When Sn2Ag6Sr [P4/mmm, no. 123] is calculated with DFT-r2SCAN, the V/N is 22 Å³/atom.

We ran r²SCAN+rVV10 on CaTe (calcium telluride) [P6_3/mmc, no. 194] and found that its volumetric mass density is 4.31 g cm⁻³ and its cohesive energy is 4.24 eV atom⁻¹. Experimentally, CaTe (B1, Fm-3m) has a density of 4.33 g/cm³. Experimentally, CaTe (Fm-3m) has a cohesive energy of 662 kJ/mol (heats of formation).

When a (11-20)-oriented ZnAg2La surface [R-3m, no. 166] (9.1 Å thick) is calculated with optPBE-vdW, the density of states within about 0.2 eV of the Fermi energy is 0.806 states/eV per atom.

We ran DFT-r2SCAN on YCu2Al [P63/mmc] and found that its 400–700 nm absorption cross section per volume of a sphere in water in the small-particle limit is 23 μm²/μm³ and its 700–1350 nm absorption cross section per volume of a sphere in water in the small-particle limit is 7.6 μm²/μm³.

We ran r²SCAN+U on Li2FeC2O6 [P2_1/c, no. 14] and found that its E_form is -1.8 eV atom⁻¹.

We ran DFT-r2SCAN on MoW3V4 [Pmmm, no. 47] and found that its g(E_F) is 0.79 per eV per atom.

We ran DFT-r2SCAN on Np2CuLiO2Se2 [P-4m2, no. 115] and found that its size of the spin moment per neptunium atom with spin-orbit interaction included is 3.17 Bohr magnetons.

We ran r²SCAN+rVV10 on C13H19NO4S [P21] and found that its NN C–H separation is 1.09 Å, its NN C–O separation is 1.21 Å, its NN C–N separation is 1.44 Å, its NN O–S separation is 1.44 Å and its nearest-neighbour C–C distance is 1.51 Å.

When MnCa2GeO6 [P2_1/c, no. 14] (600 K) is calculated with r²SCAN+U, the a-axis κ_ph within one 100 nm crystallite is 3.4 W m-1 K-1, the intragranular κ_lat along the b axis (grain size 100 nm) is 3.4 W m-1 K-1 and the c-axis lattice thermal conductivity of a single 100 nm grain is 3.6 W m-1 K-1.

We ran r²SCAN+rVV10 on C8H12ClN3O [P-1, no. 2] and found that its B/G ratio is 2.74, its longitudinal sound velocity is 4.10 km/s, its sound velocity v_T (shear mode) is 2.03 km/s, its mean sound speed is 2.28 km/s, its Debye temperature T_D is 325 K and its κ_ph,min is 1.0 W m-1 K-1.

We ran r²SCAN+U on a (110)-oriented CrAlMgO4 surface [Imma, no. 74] (remark: may be polar) and found that its surface energy per unit area is 2.0 J/m^2.

We ran DFT-r2SCAN on PtBa2O4 [I4_1/acd, no. 142] and found that its stiffness coefficient c11 is 201 GPa, its stiffness coefficient c12 is 94.9 GPa, its stiffness coefficient c13 is 73.9 GPa, its stiffness coefficient c33 is 169 GPa, its stiffness coefficient c44 is 12.2 GPa and its stiffness coefficient c66 is 79.5 GPa.

We ran DFT-r2SCAN on IrNi2Sc4 [R-3m, no. 166] and found that its Im ε_inter at ħω = 3 eV is 9.8 and its Im ε_inter at ħω = 5 eV is 9.3.

When Ba3PAt2 [C2/m, no. 12] is calculated with r²SCAN+rVV10, the main component V_zz of the EFG tensor at P is 0.39 ×10²¹ V/m² and the P-site field-gradient asymmetry parameter is 0.10.

When Ga2MnSbO8 [Cmmm, no. 65] is calculated with r²SCAN+U, the net spin moment is 0.2 μ_B/atom.

When SnZr3O8 [P-43m, no. 215] is calculated with DFT-r2SCAN, the Kurtz–Perry effective second-harmonic generation coefficient d_KP is 3.89 pm/V, the maximum SHG coefficient d for parallel pump and harmonic polarizations is 5.32 pm/V, the index of refraction (n) is 2.237 and the Miller's delta is 0.061 pm/V.

We ran r²SCAN+SOC on CdK2RbCl5 [Immm, no. 71] and found that its valence-band spin splitting is 0.00 meV, its valence-band linear Rashba/Dresselhaus spin-splitting coefficient is 0.00 eV Å, its magnitude of the conduction-band spin splitting is 0.00 meV and its spin-splitting parameter α of the conduction band is 0.00 eV Å.

We ran r²SCAN+rVV10 on Pb2Cs3Cl9 [P-3m1, no. 164] and found that its g(E_F) is 0.045 per eV per atom.

When amorphous SiO2/largely crystalline HfO2 with an oxide layer whose cations are 75% Ga and 25% Nd is calculated with DFT-r2SCAN (remark: a learned potential made the glass), the V_th shift is -0.177 V, the added thickness is 2.215 Å and the per-cation energy referenced to the corresponding crystalline oxide is 0.071 eV.

When UAc2TlS6 [R3, no. 146] is calculated with r²SCAN+rVV10, the formation energy relative to the convex hull is 120 meV atom⁻¹, the cohesive energy is 5.28 eV atom⁻¹, the volumetric mass density is 6.01 g cm⁻³ and the formation energy with SOC is -1.824 eV atom⁻¹.

When CuZn2WO6 [P21/c] is calculated with r²SCAN shifted to the HSE06 gap, the long-wavelength refractive index is 2.29, the optical dielectric constant is 5.23, the refractive index n (λ = 589 nm) is 2.39, the double refraction at long wavelengths is 0.177, the double refraction for 589 nm light is 0.228 and the V_d is 15.

We ran DFT-HSE06 on AgNbWO6 [P-31c] and found that its calculated electronic band gap is 2.9 eV.

We ran vdW-DF3-opt2 on WS2 (tungsten disulfide) [P-62c, no. 190] and found that its calculated electronic band gap is 1.2 eV. Measurements on WS2 (2H, P63/mmc) find a band gap of 1.3 eV (bulk).

We ran DFT-r2SCAN on NiFeZrSc [F-43m, no. 216] and found that its unscreened plasma energy of the conduction electrons is 4.20 eV, its lowest-energy plasmon is 13.91 eV, its −ε′/ε″ (633 nm) is 0.02, its solar absorptivity of the opaque material is 44 %, its fraction of daylight transmitted by a 10-nm-thick film is 26 % and its average imaginary part of the interband relative permittivity (800–2500 nm) is 31.